SrGeO3 (space group P-1), interstitial O by r2SCAN with HSE06 band edges => emission FWHM at room temperature for electron capture in charge state -1 0.78 eV
Co2PtGa3 (space group P4/mmm, No. 123) by DFT-r2SCAN => V/N 12.6 Å^3/atom
Y8GeSi3Te4 (space group R-3m) by r2SCAN+rVV10 => shortest Y–Ge bond length 2.89 Å, shortest Y–Si bond length 2.89 Å, shortest Y–Te bond length 3.14 Å
Na2HfSnTe4 (space group P2/m, No. 10), recoil-free γ-ray resonance absorption by tin-119 by r2SCAN+rVV10 => Sn isomer shift relative to CaSnO3 or SnO2 3.56 mm/s, Sn Mössbauer ΔEQ -0.16 mm/s, tin electric field gradient (Vzz) 1.89 ×10²¹ V/m², Sn quadrupolar asymmetry parameter ηQ 0.23
CsZn4(BO3)3 (space group P2/c, No. 13) by DFT-r2SCAN => computed hydrostatic deformation potential of the lowest direct gap (dE/d ln V) -2.41 eV, bulk modulus 61.8 GPa
MgWO4(110) (P2/c) covered by YbHg(110) (Pm-3m) by r2SCAN+rVV10 (remark: this method failed a lab check: work of separation) => work of separation 1.75 J/m²
Rb2CuCl4·2H2O (space group P4_2/mnm, No. 136) by r2SCAN+U => number of electrons in occupied 1s states per H atom 0.4, band center ε_1s − E_VBM of occupied H states -7.32 eV, number of electrons in occupied 3p states per Cl atom 5.7, band center ε_3p − E_VBM of occupied Cl states -1.11 eV
Sr5Ti2N6 (space group C2/c, No. 15), sulfur on the nitrogen site (SN), 8f position, fractional coordinates 0.21, 0.1, 0.43, synthesis conditions most favouring the defect by r2SCAN with HSE06 band edges (remark: further charges may be stable) => formation energy (charge 0, Fermi level at VBM) 1.85 eV, formation energy (charge -1, Fermi level at VBM) 4.64 eV
half-Heusler YPdSb (space group F-43m), -1.2% biaxial strain in the (001) plane by LDA (VWN) => computed energy gap 0.20 eV
pyrochlore Pr2Zr2O7 by DFT-r2SCAN => average volume of praseodymium atoms by Bader partitioning 17.1 Å^3, average volume of zirconium atoms by Bader partitioning 10.1 Å^3, average volume of oxygen atoms by Bader partitioning 14.5 Å^3
Li2MnTi2S6 (space group C2/m, No. 12) by DFT-r2SCAN => electron band mass 0.88 m_0
La2PtCuGe2 (space group P-6m2, No. 187) by PET-OMat-S (machine-learned potential) => bulk modulus 79 GPa
anti-Ruddlesden-Popper Ba4Bi2O by r2SCAN with spin–orbit coupling => magnitude of the valence-band spin splitting 0.00 meV, valence-band linear Rashba/Dresselhaus spin-splitting coefficient 0.00 eV Å, spin-orbit-induced spin splitting in the conduction band 0.00 meV, conduction-band spin-splitting constant α 0.00 eV Å
LaRuC2 (space group Cmcm, No. 63), +4.5% shear deformation between [001] and [100] by DFT-PBEsol => average DOS within approximately ±0.2 eV of the Fermi level 0.544 states/eV per atom, E(ε) − E(0) 11.49 meV atom⁻¹, shear stress 5.856 GPa
Ba2SnTe2Se2 (space group P2_1/m, No. 11) by r2SCAN+rVV10 => average Bader charge of Ba 1.46 e, average Bader charge of Sn 0.98 e, average Bader charge of Te -0.89 e, average Bader charge of Se -1.06 e
Y2NiSn4 (space group Amm2, No. 38) by DFT-r2SCAN => imaginary part of the dielectric constant due to interband transitions at 0.5 eV 53, imaginary part of the dielectric constant due to interband transitions at 0.75 eV 33, imaginary part of the dielectric constant due to interband transitions at 1 eV 25, imaginary part of the dielectric constant due to interband transitions at 1.25 eV 21, imaginary part of the dielectric constant due to interband transitions at 1.5 eV 23, imaginary part of the dielectric constant due to interband transitions at 2 eV 23
Na2Ga2GeO6 (space group C2/m, No. 12), self-trapped electron polaron by DFT-r2SCAN (remark: no self-trapped carrier was found) => polaron binding energy 0.00 eV
VMn3Ru4 (space group Pmmm, No. 47) by DFT-r2SCAN => vanadium electric field gradient (Vzz) 1.96 ×10²¹ V/m², V quadrupolar asymmetry parameter ηQ 0.17, magnitude of the V quadrupole coupling constant 2.47 MHz, highest zero-field quadrupole resonance frequency of the V nuclei 0.527 MHz
kesterite Ag2ZnSnTe4, aluminum on the zinc site (AlZn), under the most favorable growth conditions for the defect by r2SCAN+rVV10 with HSE06 band edges => formation energy for EF in the middle of the band gap 0.38 eV
Cmc21 Si2N2O(110) on I4/mmm Li2CN2(101) by r2SCAN+rVV10 with HSE06 band edges => valence band discontinuity ΔEv (positive if higher in Si2N2O) -1.11 eV, conduction band discontinuity ΔEc (positive if higher in Si2N2O) 0.623 eV
Sr6BiAl(BO3)6 (space group R-3), neutral B vacancy, B-rich by DFT-r2SCAN => defect formation energy without geometry optimisation 10.66 eV, change in net magnetisation 1 μ_B
V4O5(AsO4)2 (space group P1) by r2SCAN and HSE06 => maximum longitudinal piezoelectric coefficient e33* 0.68 C/m², longitudinal piezoelectric d constant maximised over direction 4.5 pC/N, maximum shear piezoelectric coefficient d 8.7 pC/N, magnitude of the hydrostatic piezoelectric coefficient dh 2.8 pC/N, maximum g33 over all directions 33.8 mV m/N, maximum k_t² 2.0 %
CaPd4Pt2 (space group I4/mmm) by DFT-r2SCAN => DOS at the Fermi level 0.96 per eV per atom
Mg5Zn2Ga5 (space group C2/m, No. 12) by DFT-r2SCAN => λ_dip (reflectance) 700 nm, R_min at the reflectivity dip 74 %